Computed values

We ran PBE on the yttrium scandium boride Y2ScB5 in Cmcm and found that its bulk elastic modulus is 109 GPa.